DFT results

| Compound | Symmetry | experiment | Theory | Vibrational contribution to the entropy at 50 K [J/(mol K)] | Vibrational contribution to the entropy at 100 K [J/(mol K)] | Vibrational contribution to the entropy at 200 K [J/(mol K)] | Vibrational contribution to the entropy at 298 K [J/(mol K)] | Vibrational contribution to the entropy at 600 K [J/(mol K)] | Vibrational contribution to the entropy at 1000 K [J/(mol K)] |
|---|---|---|---|---|---|---|---|---|---|
| La₂Zr₂O₇ | C2/m, monoclinic | - | r2SCAN | 23 | 76 | 177 | 260 | 429 | 563 |
| rock-salt MgTe | - | MgTe (phase not stated): standard entropy = 74.5 J/(mol K) (298 K) | r2SCAN+rVV10 | 10.8 | 30.8 | 59.8 | 78.6 | 112.8 | 138.0 |